{"formula": "cubic SrLaAgIn", "sg": "#216", "xc": "PET-OMAD-S (machine-learned potential)", "volume of the conventional unit cell (16 atoms) [Å³]": 466.2, "volume per atom [Å³]": 29.14}
{"formula": "monoclinic YScIn2N4", "sg": "#8", "xc": "PET-OMAD-S (machine-learned potential)", "volume of the unit cell [Å³]": 202.5, "number of formula units Z": 2, "volume per atom [Å³]": 12.66}
{"formula": "K3CeCl6", "sg": "R-3", "xc": "r2SCAN+U", "unit cell volume (hexagonal axes, Z = 6) [Å³]": 2134, "volume per atom [Å³]": 35.56}
{"formula": "orthorhombic Ni2CuSn", "sg": "#59", "xc": "r2SCAN meta-GGA", "volume of the unit cell (Z = 2) [Å³]": 103.7, "volume per atom [Å³]": 12.96}
{"formula": "tetragonal Sc4Co3Ru", "sg": "#123", "xc": "r2SCAN meta-GGA", "unit cell volume (8 atoms) [Å³]": 126.1}
{"formula": "tetragonal Si3C2Ge", "sg": "#119", "xc": "GGA-PBEsol", "cell volume V [Å³]": 157.2, "number of atoms in the cell": 12}
{"formula": "tetragonal CaRuNiGa2", "sg": "#119", "xc": "SevenNet-l3i5 (machine-learned potential)", "conventional cell volume [Å³]": 181.4, "number of atoms in the cell": 10}
{"formula": "rhombohedral ZrNb3O6", "sg": "#148", "xc": "MACE-MPA-0 (machine-learned potential)", "cell volume (hexagonal axes, 60 atoms) [Å³]": 871.2}